Computed values

Cu3Au-type Pt3Pb was studied in DFT (r2SCAN), where its bulk elastic modulus equals 192 GPa.

La4Al13 (C2/m) was studied in DFT (r2SCAN), where its bulk elastic modulus equals 66 GPa.

Sc4Co5Al (P4/mmm) was studied in DFT (r2SCAN), where its bulk elastic modulus equals 108 GPa.

Y2MgZrO6 (R3) was studied in DFT (r2SCAN), where its bulk elastic modulus equals 152 GPa.

Sc4Se3S2 (C2/m) was studied in DFT (r2SCAN), where its bulk elastic modulus equals 66 GPa.

Nb5MoRu4 (P4/mmm) was studied in SevenNet-l3i5 (machine-learned potential), where its bulk elastic modulus equals 232 GPa.

Within r2SCAN+rVV10, MgHfO3 (R-3) is found to have a bulk elastic modulus of 164 GPa.

Within r2SCAN+U, CuNbO3 (R3c) is found to have a bulk elastic modulus of 171 GPa.

La2Ru3PtGe4 (P-4m2) was studied in DFT (r2SCAN), where its bulk elastic modulus equals 126 GPa.

Within DFT (r2SCAN), Sr3N2 (R-3) is found to have a bulk elastic modulus of 47 GPa.

Within DFT (r2SCAN), FeAl2Se3S (P1) is found to have a bulk elastic modulus of 43 GPa.

Within DFT-PBEsol, V2GaN MAX phase is found to have a bulk elastic modulus of 190 GPa.

Ti3SnO8 (P2) was studied in DFT-PBEsol, where its bulk elastic modulus equals 207 GPa.

Within DFT (r2SCAN), SrNiGe (P213) is found to have a bulk elastic modulus of 70 GPa.

SrW2Si2C (P4/mmm) was studied in SOGGA11, where its bulk elastic modulus equals 137 GPa.

Within DFT (r2SCAN), Ca2La3Pt2 (C2/m) is found to have a bulk elastic modulus of 35 GPa.

Within DFT (r2SCAN), Sr2BN2Cl (Pnma) is found to have a bulk elastic modulus of 57 GPa.

Co2AuGe4 (R-3m) was studied in DFT (r2SCAN), where its bulk elastic modulus equals 135 GPa.

OsAs4 (C2221) was studied in PET-OMat-S (machine-learned potential), where its bulk elastic modulus equals 112 GPa.

PtAu2In2Bi2 (C2/m) was studied in r2SCAN+rVV10, where its bulk elastic modulus equals 88 GPa.

Within DFT (r2SCAN), SbO(AsO4) (P212121) is found to have a bulk elastic modulus of 67 GPa.

SrMgMn(PO4)2 (P-1) was studied in r2SCAN+U, where its bulk elastic modulus equals 81 GPa.

La2Rh2Ga (C2/c) was studied in DFT (r2SCAN), where its bulk elastic modulus equals 90 GPa.

Cu2MnI4 (I-42m) was studied in r2SCAN+U, where its bulk elastic modulus equals 21 GPa.

Within DFT (r2SCAN), Ca2YS3 (P-3m1) is found to have a bulk elastic modulus of 73 GPa.

La8Ge5Te (I-4) was studied in DFT (r2SCAN), where its bulk elastic modulus equals 50 GPa.

Within MACE-MPA-0 (machine-learned potential), CuNiSb (F-43m) is found to have a bulk elastic modulus of 94 GPa.

Within DFT (r2SCAN), Cu6InSn (Pmm2) is found to have a bulk elastic modulus of 124 GPa.

Within DFT (r2SCAN), Nb8Pd (Fmmm) is found to have a bulk elastic modulus of 182 GPa.

TaPdTe5 (Cmcm) was studied in r2SCAN+rVV10, where its bulk elastic modulus equals 35 GPa.

Within DFT (r2SCAN), Y4PSe3 (Cmmm) is found to have a bulk elastic modulus of 82 GPa.

BaAg2S2 (I4/mmm) was studied in PET-OMAD-S (machine-learned potential), where its bulk elastic modulus equals 61 GPa.